We ran hybrid DFT (HSE06) on NaCeP4O12 in P21/c and found that its theoretical band-gap energy is 4.8 eV.